{"formula": "Co(HF₂)₃", "sg": "C2/m, No. 12", "xc": "r²SCAN+U", "net moment per formula unit [μB]": 0.00}